{"formula": "Hg2BeTe3", "sg": "Cmc21", "xc": "r2SCAN meta-GGA", "bulk modulus [GPa]": 45}